DFT results

compound & symmetry & theory & DOS at the Fermi level [per eV per atom] \\
\hline
CoFeGe2Mg2 & No. 72 & DFT (r2SCAN) & 0.26 \\